Calculated properties

ordered ZrPdAgIn0.5Al0.5 (P-4m2) by r2SCAN+SOC -> unit-cell volume (8 atoms) 142.7 Å³, volume per atom 17.83 Å³
Pd5Pt3 (Cmm2) by EAM (force field) -> conventional cell volume (16 atoms) 234.7 Å³
NbIr3 (Pm-3m) by r²SCAN -> unit cell volume 59.29 Å³, number of atoms in the cell 4
LaY2Au3 (P21/m) by r²SCAN -> unit cell volume (12 atoms) 300.6 Å³